Computed values

| crystal | space group | case | theory | remark | result |
|---|---|---|---|---|---|
| CaRh2Al10 | Cmcm, No. 63 | - | DFT (r2SCAN) | - | resistivity times mean free path along worst axis 39.0 ×10⁻¹⁶ Ω m² |
| Hf2CrN3 | Immm, No. 71 | +1.5% (001) biaxial strain, out-of-plane dimension fixed | DFT (PBEsol) | without LO-TO splitting | highest zone-center phonon 608 cm⁻¹ |